Q: What does r2SCAN+rVV10 give for BiSbS3 (Pnma)?
A: The elastic constant C44 is 34.7 GPa, the elastic constant C55 is 19.2 GPa and the elastic constant C66 is 8.7 GPa.

Q: What does HSE06+SOC give for CB electrons in TiSrO3 (Imma)?
A: The Seebeck coefficient S at T = 600 K and doping concentration 1e+18 cm⁻³ is -698 μV/K, the Seebeck coefficient S at T = 600 K and doping concentration 1e+19 cm⁻³ is -500 μV/K, the Seebeck coefficient S at T = 600 K and doping concentration 1e+20 cm⁻³ is -306 μV/K and the Seebeck coefficient S at T = 600 K and doping concentration 1e+21 cm⁻³ is -132 μV/K.

Q: What does r2SCAN+rVV10 give for a film of Rh(001) on SrO(110) (rock salt structure)?
A: The separation between the metal and substrate slabs is 2.29 angstrom.

Task: estimate the BLYP result for InLi (Fd-3m).
Answer: a-axis lattice constant 7.042 angstrom
In the lab, it shows a = 6.792 Å (NaTl type, 300 K).

Task: estimate the r2SCAN result for MgMnN2 (R-3m).
Answer: compression modulus 218 GPa

Task: estimate the r2SCAN+rVV10 with HSE06 band edges result for Al on Zn's site in AgCuZnSiTe4 (I-4) (in the growth that favours it most) (remark: further charges may be stable).
Answer: defect formation energy at mid-gap 0.82 eV

Q: What does r2SCAN+rVV10 give for LiCl(100) [Fm-3m] on a BN(0001) [P63/mmc] substrate?
A: The interface separation energy is 0.262 J m-2, the smallest cross-interface atomic separation is 3.43 angstrom and the interface dipole is 0.0893 eV.

Task: estimate the r2SCAN result for a (100)-oriented surface of ZnBaO2 (Pna21) (12.6 Å thick).
Answer: computed Eg 2.18 eV

Task: estimate the r2SCAN result for Ir4FeLa2Ge3 (P-4m2).
Answer: zz component of the La electric-field-gradient tensor in its principal axis system 3.65 ×10²¹ V/m², asymmetry parameter η of the La EFG tensor 0.21, magnitude of CQ(La) 18.2 MHz, max. NQR freq. (La) 3.88 MHz, zz component of the Fe electric-field-gradient tensor in its principal axis system 1.44 ×10²¹ V/m² and asymmetry parameter η of the Fe EFG tensor 0.00

Task: estimate the r2SCAN result for largely disordered AlPt on top of a-ZrO2, with 2 interfacial O atoms per nm² (remark: a learned potential made the glass).
Answer: workfunction of the detached gate metal 4.721 eV and work of separation W_sep without relaxation 3.457 J m-2

Task: estimate the r2SCAN result for Ba12Hf6Zr5TiO36 (P4/mmm) (remark: without LO-TO splitting).
Answer: highest optical phonon frequency at Γ 810 cm-1

Q: What does r2SCAN give for CrV3C (C2/m)?
A: The elastic constant C46 is 22.2 GPa.